DFT results

Calculations on P212121 BaSiO3(001) on Fm-3m CaF2(110) with r²SCAN+rVV10 yield a work of interfacial separation of 0.998 J m-2, a d_min (film–substrate) of 2.23 Å and an interface dipole Δ of 0.253 eV.
Calculations on cubic Mg3NF3(100) grown on cubic germanium telluride (100) with r²SCAN+rVV10 yield a work of interfacial separation of 0.681 J m-2, a d_min (film–substrate) of 2.24 Å and an interface dipole Δ of -2.20 eV.
With r²SCAN+rVV10, we obtain for vanadium(110) in contact with hafnium oxide (210) (polar orthorhombic hafnia structure) (remark: this method failed a lab check: a work of adhesion's change between two substrates) a work of separation (WoS) of 2.16 J m-2, a W_adh (upper limit 2 × metal surface energy) of 2.16 J m-2 and a Young's contact angle of 105 degrees.
With r²SCAN+rVV10, we obtain for hexagonal Hf5Si3(10-10) grown on L12 VRh3(110) a work of interfacial separation of 5.93 J m-2, a d_min (film–substrate) of 2.31 Å and a contact potential difference Φ(Hf5Si3) − Φ(VRh3) of 0.00 eV.
Calculations on cubic indium antimonide (110) grown on orthorhombic lanthanum indate (100) with r²SCAN+rVV10 yield a work of interfacial separation of 0.642 J m-2, a d_min (film–substrate) of 2.13 Å and an interface dipole Δ of 0.579 eV.
Calculations on Ga(010) on CoSi2(111) (fluorite structure) with r²SCAN+rVV10 yield a work of separation (WoS) of 2.55 J m-2, a W_adh (upper limit 2 × metal surface energy) of 2.55 J m-2 and an interface distance d_int of 1.89 Å.
With r²SCAN+rVV10, we obtain for orthorhombic lanthanum yttrium oxide (001) grown on cubic rubidium telluride (110) a work of interfacial separation of 0.73 J m-2, a d_min (film–substrate) of 2.64 Å and an interface dipole Δ of 0.61 eV.
Calculations on rhombohedral antimony telluride (0001) grown on rhombohedral NaRhO2(10-14) with r²SCAN+rVV10 yield a work of interfacial separation of 0.612 J m-2, a d_min (film–substrate) of 2.63 Å and an interface dipole Δ of 0.547 eV.
With r²SCAN+rVV10, we obtain for tetragonal lead titanate (100) grown on rhombohedral yttrium iodide (0001) a work of interfacial separation of 0.30 J m-2, a d_min (film–substrate) of 3.30 Å and an interface dipole Δ of 0.53 eV.
Calculations on F-43m CdSe(110) on I4/mmm Ca2ZnN2(001) with r²SCAN+rVV10 yield a work of interfacial separation of 0.623 J m-2, a d_min (film–substrate) of 2.26 Å and an interface dipole Δ of 2.22 eV.
With r²SCAN+rVV10, we obtain for rhombohedral germanium telluride (11-20) grown on chalcopyrite magnesium germanium arsenide (001) a work of interfacial separation of 0.89 J m-2, a d_min (film–substrate) of 2.48 Å and an interface dipole Δ of 0.00 eV.
Calculations on zircon-type calcium chromate (100) grown on monoclinic vanadium pentoxide (001) with r²SCAN+rVV10 yield a work of interfacial separation of 0.36 J m-2, a d_min (film–substrate) of 2.55 Å and an interface dipole Δ of 0.42 eV.
With r²SCAN+rVV10, we obtain for R-3m PdCoO2(0001) on Fm-3m CaF2(111) (remark: this method failed a lab check: work of separation) a work of interfacial separation of 0.914 J m-2.
With r²SCAN+rVV10, we obtain for Cmc21 WP2(021) on P6/mmm TaB2(10-11), fit 2 a work of interfacial separation of 1.67 J m-2, a d_min (film–substrate) of 1.96 Å and a contact potential difference Φ(WP2) − Φ(TaB2) of 0.814 eV.
Calculations on monoclinic zirconium trisulfide (001) grown on cuprite cuprous oxide (110) with r²SCAN+rVV10 yield a work of interfacial separation of 0.748 J m-2, a d_min (film–substrate) of 2.13 Å and an interface dipole Δ of 0.223 eV.
With r²SCAN+rVV10, we obtain for tetragonal Zr3GeO8(001) grown on monoclinic bismuth vanadate (010) a work of interfacial separation of 2.11 J m-2, a d_min (film–substrate) of 2.21 Å and an interface dipole Δ of -0.154 eV.